Simulation summary

When GeSiO4 (space group Cmmm, orthorhombic) is calculated with rigid-ion Morse (force field), the V/N is 8.9 Å^3/atom.
We ran r2SCAN+rVV10 on MnNi2 (space group I41/amd) and found that its V/N is 11.4 Å^3/atom.
We ran r²SCAN on BaHAt (space group P4/nmm, tetragonal) and found that its V/N is 31.0 Å^3/atom.
When CaZnSnF6 (space group P312, trigonal) is calculated with r²SCAN, the V/N is 15.3 Å^3/atom.
When CaTiGe2O7 (space group C2, monoclinic) (+0.5% isotropic strain within the (001) plane) is calculated with PBEsol, the V/N is 12.4 Å^3/atom.
We ran revTPSS on Ta2PtAl3 (space group P63/mmc, hexagonal) and found that its V/N is 15.3 Å^3/atom.
When Ge3Si4C3 (space group Cm, monoclinic) is calculated with r²SCAN, the V/N is 14.3 Å^3/atom.
We ran r2SCAN+rVV10 on Sn2TeSe (space group Pmc21, orthorhombic) and found that its V/N is 29.9 Å^3/atom.